r2SCAN meta-GGA run on MnIrPd6 (Fm-3m) finished: log moment slope with log volume = 0.40, hydrostatic bulk modulus = 195 GPa
r2SCAN meta-GGA run on NbNi2Pt6 (C2/m) finished: log moment slope with log volume = 4.06, hydrostatic bulk modulus = 243 GPa
r2SCAN meta-GGA run on CrTi4S8 (C2/m) finished: log moment slope with log volume = 1.48, hydrostatic bulk modulus = 57.7 GPa
r2SCAN meta-GGA run on V2Ni3Ge (P63/mmc) finished: log moment slope with log volume = 1.22, hydrostatic bulk modulus = 197 GPa
r2SCAN meta-GGA run on Sc3ZnGa3 (C2/m) finished: log moment slope with log volume = 0.54, hydrostatic bulk modulus = 86.7 GPa
r2SCAN meta-GGA run on TaMnB3 (Cmcm) finished: log moment slope with log volume = 2.08, hydrostatic bulk modulus = 265 GPa
r2SCAN meta-GGA run on FeNi3 (I4/mmm) finished: log moment slope with log volume = 0.54, hydrostatic bulk modulus = 209 GPa
r2SCAN meta-GGA run on YCo5Ga7 (Imm2) finished: log moment slope with log volume = 1.27, hydrostatic bulk modulus = 132 GPa
r2SCAN meta-GGA run on Sc3Zr4Ti (Pmm2) finished: log moment slope with log volume = 10.4, hydrostatic bulk modulus = 78.7 GPa
r2SCAN meta-GGA run on Ti2MnAu (P4/mmm) finished: log moment slope with log volume = 1.28, hydrostatic bulk modulus = 116 GPa
r2SCAN meta-GGA run on MgZnRhO4 (Imma) finished: log moment slope with log volume = 0.65
r2SCAN meta-GGA run on V5MoFe2 (I4/mmm) finished: log moment slope with log volume = 3.79, hydrostatic bulk modulus = 150 GPa